Compound, Space group, Theory, Remark, Result
cristobalite-type AlPO4, #82, DFT (PBE), -, cell volume (12 atoms) 192.7 Å³
tetragonal Ag2GaAlTe4, #82, r2SCAN+rVV10, -, volume of the conventional unit cell (16 atoms) 484.2 Å³; volume per atom 30.26 Å³
Zr2SnP, P63/mmc, r2SCAN meta-GGA, -, cell volume 170.2 Å³; number of atoms in the cell 8; volume per atom 21.28 Å³
rhombohedral AuInSe2, #160, PBE+D3(BJ), -, "cell volume V (hexagonal axes, 12 atoms) 332.9 Å³"
V9InSn2, P42/mmc, r2SCAN meta-GGA, -, unit-cell volume (24 atoms) 382.6 Å³
Sn9Si7, Cm, DFT (PBEsol), -, unit cell volume 888.1 Å³; number of atoms in the cell 32
BaSr3Cu2As2O2, Pm, r2SCAN+rVV10, -, conventional cell volume 217.2 Å³; number of formula units Z 1; volume per atom 21.72 Å³
trigonal CdCu7O8, #156, DFT (PBEsol), -, unit cell volume 185.6 Å³; number of formula units Z 1; volume per atom 11.60 Å³
monoclinic SrMnOF4, #4, r2SCAN+U, -, conventional cell volume (Z = 2) 180.6 Å³
CsCl-type ScRu, -, DFT (PBEsol), -, conventional cell volume 31.83 Å³; number of atoms in the cell 2
monoclinic Ru2PdNiSi4, #6, DFT (PBE), -, unit-cell volume (8 atoms) 109.3 Å³; volume per atom 13.66 Å³
triclinic Fe4Sb4SeS3, #1, r2SCAN meta-GGA, -, unit-cell volume 201.9 Å³; number of formula units Z 1
BaBi, C2/m, DFT (PBEsol), -, cell volume 322.6 Å³; number of formula units Z 4
rhombohedral ZrHf3C4, #166, DFT (PBE), -, unit-cell volume (hexagonal axes) 304.1 Å³; number of formula units Z 3
hexagonal Mn2Fe5Co, #187, DFT (PBEsol), -, unit cell volume 79.47 Å³; number of formula units Z 1
LuY2Fe3Co6, R-3m, SevenNet-0 (machine-learned potential), -, "volume of the conventional unit cell (hexagonal axes, 36 atoms) 525.6 Å³"
trigonal Sn2S3Se, #156, r2SCAN+D3(BJ), doubtful: it relaxed to a cell whose proportions differ from the given one's by over 8%, volume of the conventional unit cell 140.7 Å³; number of atoms in the cell 6
tetragonal Nb3S2, #139, r2SCAN+rVV10, -, unit cell volume 173.0 Å³; number of atoms in the cell 10
Tl2O, R-3m, rVV10, -, volume of the unit cell (hexagonal axes) 432.2 Å³; number of atoms in the cell 18; volume per atom 24.01 Å³
orthorhombic LiMg2GaTe4, #31, r2SCAN+rVV10, -, volume of the conventional unit cell (Z = 2) 505.8 Å³
trigonal Ti3Ni4Ga2, #164, r2SCAN meta-GGA, -, unit cell volume 115.6 Å³; number of atoms in the cell 9
orthorhombic AgCo2Ni, #25, vdW-DF-C09, -, cell volume 48.61 Å³; number of atoms in the cell 4; volume per atom 12.15 Å³
ZnMnSe2, Pmc21, r2SCAN+rVV10, -, cell volume V (8 atoms) 188.2 Å³
cubic Zn2Ge, #225, WC, -, unit-cell volume 210.8 Å³; number of formula units Z 4; volume per atom 17.56 Å³
tetragonal MgLa2Al, #123, MACE-MPA-0 (machine-learned potential), -, unit cell volume (Z = 1) 116.4 Å³
tetragonal Cs2Cd2Te3, #87, r2SCAN+rVV10, -, cell volume (56 atoms) 2579 Å³
hexagonal Ti2Sn, #194, r2SCAN meta-GGA, -, unit-cell volume 109.2 Å³; number of formula units Z 2
orthorhombic MoWSi2Ge2, #65, PET-OMat-S (machine-learned potential), -, unit-cell volume 173.9 Å³; number of formula units Z 2
rhombohedral Sr2N, #166, r2SCAN meta-GGA, -, cell volume V (hexagonal axes) 269.1 Å³; number of atoms in the cell 9
Cs2Zn3SnP4, P42/mcm, DFT (PBE), -, unit cell volume 523.8 Å³; number of atoms in the cell 20
hcp Cd, -, DFT (PBEsol), -, volume of the unit cell 42.18 Å³; number of atoms in the cell 2
monoclinic Sr3Al2Sn4, #12, MACE-MPA-0 (machine-learned potential), -, unit cell volume 537.2 Å³; number of formula units Z 2